First-principles data

formula & space group & theory & lowest Γ-point optical vibrational wavenumber [cm⁻¹] & highest Γ-point phonon frequency without LO–TO splitting [cm⁻¹] \\
\hline
Sr2Ga & #12 & optB86b-vdW & 57 & 159 \\